When C_N–Vac_Ga in wurtzite GaN is calculated with HSE06 hybrid DFT (remark: C_N–v_Ga(+4) can rearrange into a lower defect; C_N–v_Ga can rearrange into a lower defect; shallow levels aren't counted), the highest thermodynamically stable charge state is 4 e. We ran r2SCAN meta-GGA on BSi₂As [I4̄2d] ((001) biaxial strain, ε = +0.75%) and found that its strain energy is 1.347 meV atom⁻¹ and its average in-plane normal stress (+ tensile, − compressive) is 1.739 GPa.